Calculated properties

crystal	symmetry	case	theory	remark	result	experimental value
rhombohedral Ga2Al5As2Sb5	R3m, rhombohedral	+2.4% axial strain along [0001] at fixed cross-section	PET-OMat-S (machine-learned potential)	without LO-TO splitting	top zone-centre optical mode 334 cm⁻¹	-
Ba2CuO2(BO3)	C2/m	-	r2SCAN	-	heat of formation -2.38 eV/atom	-
tetragonal La2FeCo3Si4	P-4m2, tetragonal	-	r2SCAN	-	La 5d partial density of states at the Fermi level per eV per La atom 0.64; La 4f partial density of states at the Fermi level per eV per La atom 0.060; Fe 3d partial density of states at the Fermi level per eV per Fe atom 0.89; Co 3d partial density of states at the Fermi level per eV per Co atom 0.59; Si 3p partial density of states at the Fermi level per eV per Si atom 0.24	-
monoclinic AuIn5Te8	C2, monoclinic	-	r²SCAN+rVV10 and r²SCAN	-	highest electromechanical coupling k² in the thickness-shear mode 1.2 %; highest e31,f under substrate clamping 0.20 C/m²; maximum piezoelectric energy-harvesting figure of merit (FOM) 0.33 GPa	-
CaNi3ZnAl	P2/m	-	LDA	doubtful: it includes the strain energy of another functional's geometry	heat of formation -0.38 eV/atom	-
monoclinic BaCuCrTe3	P2_1/m, monoclinic	-	r²SCAN+rVV10	-	rms displacement of Cr along the a axis at 298 K 0.098 Å; b-axis RMS displacement of Cr at 298 K 0.086 Å; root mean square atomic displacement (Cr, ∥ c, 298 K) 0.099 Å; rms displacement of Te along the a axis at 298 K 0.109 Å; b-axis RMS displacement of Te at 298 K 0.095 Å; root mean square atomic displacement (Te, ∥ c, 298 K) 0.101 Å	-
PdVTe6	P-1	-	r²SCAN+rVV10	-	density of states at the Fermi level 0.41 per eV per atom	-
WSSe on GeSe	-	-	r²SCAN+rVV10 with HSE06 band edges	-	electron barrier from GeSe into WSSe -0.163 eV	-
rhombohedral ThW6S8	R-3, rhombohedral	-	r2SCAN	-	D_calc 9.58 g/cm3; energy above the convex hull of competing phases 147 meV atom⁻¹; cohesion energy 6.02 eV/atom	-
BaMgMoF7	P21/c	-	r²SCAN+U	-	EFG Vzz (Ba) 4.95 ×10²¹ V/m²; EFG asymmetry parameter η at the Ba site 0.95; modulus of the barium nuclear quadrupole coupling e²Qq/h 28.3 MHz; Ba NQR frequency ν_NQR (highest line) 16.1 MHz; EFG Vzz (Mg) -1.10 ×10²¹ V/m²; EFG asymmetry parameter η at the Mg site 0.30	-
monoclinic Y2SnTe4	Cm, monoclinic	-	PET-OMat-S (machine-learned potential)	without LO-TO splitting	top zone-centre optical mode 172 cm⁻¹	-
trigonal CoNiCuSn2	P3m1, trigonal	ε_biax = +2% in the (11-20) plane, all other strains zero	CHGNet 0.3.0 (machine-learned potential)	-	lowest zone-center optical phonon frequency (negative if imaginary) 61.21 cm⁻¹	-
hexagonal DyZnIn	P6_3/mmc, hexagonal	-	r2SCAN	-	elastic tensor component C11 157 GPa; elastic tensor component C12 46.2 GPa; elastic tensor component C13 44.3 GPa; elastic tensor component C33 91.5 GPa; elastic tensor component C44 58.6 GPa	-
Hf2ZrN	Cmmm	-	r2SCAN	-	Hf 5d partial density of states at the Fermi level per eV per Hf atom 0.40; Zr 4d partial density of states at the Fermi level per eV per Zr atom 0.52; N 2p partial density of states at the Fermi level per eV per N atom 0.062	-
tetragonal NbAl4	I4/m, tetragonal	-	r2SCAN	doubtful: the cell is unstable against strain in DFT	single-crystal elastic constant C11 114.6 GPa; single-crystal elastic constant C12 155.2 GPa; single-crystal elastic constant C13 80.68 GPa; single-crystal elastic constant C33 193.8 GPa; single-crystal elastic constant C44 63.64 GPa	-
SrAl	R-3m	-	r²SCAN+rVV10	-	modulus of the aluminum nuclear quadrupole coupling e²Qq/h 5.84 MHz; Al NQR frequency ν_NQR (highest line) 1.75 MHz	-
cubic Pb6SiS8	F-43m, cubic	-	HSE06	-	conduction-band effective mass 0.46 mₑ	-
cubic Ca2ZnSn	Fm-3m, cubic	-	r2SCAN	-	elastic tensor component C11 71.8 GPa; elastic tensor component C12 21.9 GPa; elastic tensor component C44 35.2 GPa	-
orthorhombic Ca3AgGa	Cmcm, orthorhombic	-	r2SCAN	-	avg. Bader vol. (Ca) 17.9 Å^3; avg. Bader vol. (Ag) 43.7 Å^3; avg. Bader vol. (Ga) 43.4 Å^3	-
BaSe3(001)/Y2Ti2O7(100)	-	-	r²SCAN+rVV10	-	interfacial work of separation 1.00 J/m^2; minimum distance across the interface d_min 2.60 Å; interfacial dipole energy -0.28 eV	-
orthorhombic Ni5In3Sn2	Cmcm, orthorhombic	-	r2SCAN	-	bulk resistivity times mean free path along the axis where the product is largest 23.0 ×10⁻¹⁶ Ω m²	-
hexagonal CaRuO3 (calcium ruthenium trioxide)	P6_322, hexagonal	-	TPSS	-	density of states within about 0.4 eV of the Fermi energy 0.574 states/eV per atom	-
niobium trisulfide-I	P-1, triclinic	-	r²SCAN+rVV10	-	D_calc 4.09 g/cm3; cohesion energy 4.95 eV/atom	density = 4.143 g/cm³ (distorted ZrSe3 type)
Sr3Co(CN)3	P63/m	(11-20) surface, ending in N (out of SrN) over Sr (out of SrN), N (out of SrN), C, Sr (out of SrN) and SrCN	r2SCAN	-	half the trace of the surface stress tensor (tensile positive) 0.8 N/m	-